DFT results

We ran DFT (r2SCAN) on Au1 P1 [Cmcm, #63] and found that its ρ is 8.29 g/cm3, its energy above the convex hull of competing phases is 30 meV/atom and its cohesive energy is 3.53 eV per atom.
When ScMoC2 [P-6m2] is calculated with DFT (r2SCAN), the ρ is 6.02 g/cm3, the energy above the convex hull of competing phases is 70 meV/atom, the cohesive energy is 6.61 eV per atom and the DOS at EF is 0.20 per eV per atom.
When Bi4 Li1 Mg4 Pr1 [P3m1, #156] is calculated with DFT (r2SCAN), the ρ is 6.23 g/cm3.
When Cs1 O4 Pb1 Sc1 [P2_1/m, #11] is calculated with r2SCAN+rVV10, the ρ is 5.76 g/cm3, the energy above the convex hull of competing phases is 35 meV/atom and the cohesive energy is 4.99 eV per atom.
We ran DFT (r2SCAN) on potassium dititanate (K2Ti2O5) [C2/m, #12] and found that its ρ is 3.01 g/cm3 and its cohesive energy is 5.72 eV per atom.
When CsSiCl3 [R3m] is calculated with r2SCAN+rVV10, the ρ is 2.85 g/cm3, the energy above the convex hull of competing phases is 182 meV/atom and the cohesive energy is 3.42 eV per atom.
We ran DFT (r2SCAN) on AcAgSn [P63/mmc] and found that its ρ is 8.50 g/cm3, its energy above the convex hull of competing phases is -77 meV/atom, its cohesive energy is 3.92 eV per atom and its DOS at EF is 0.12 per eV per atom.
When Cr1 I1 S1 [Pmmn, #59] is calculated with r2SCAN+rVV10, the ρ is 4.56 g/cm3, the energy above the convex hull of competing phases is 11 meV/atom and the cohesive energy is 3.62 eV per atom.